Calculated properties

According to DFT (r2SCAN), VPd7 (space group I4/mmm) has a vanadium 3d occupation number per atom of 3.6, a mean energy of the filled vanadium 3d states measured from the Fermi level of -2.11 eV, a palladium 4d occupation number per atom of 9.3 and a mean energy of the filled palladium 4d states measured from the Fermi level of -2.77 eV.
At the r²SCAN+rVV10 level, an I-42m Cu2CdSiTe4(110)/C2/m As2Te3(201) stack shows an ideal work of separation (W_sep) of 0.34 J m-2, a shortest film–substrate distance of 2.48 Å and an interface dipole (ID) of 0.35 eV.